Calculated properties

We ran r2SCAN+SOC on Sc6Te5 in C2/m, #12 and found that its volume of the unit cell (22 atoms) is 568.9 Å³.

We ran BLYP on Al4Si in I4/m, #87 and found that its unit-cell volume is 171.4 Å³, its number of formula units Z is 2 and its volume per atom is 17.14 Å³.

We ran DFT (PBEsol) on PtCo2RuSi8 in P4/mmm, #123 and found that its cell volume V (12 atoms) is 166.0 Å³ and its volume per atom is 13.83 Å³.

We ran r2SCAN meta-GGA on D022 Ni3Mo and found that its unit-cell volume (Z = 2) is 92.48 Å³.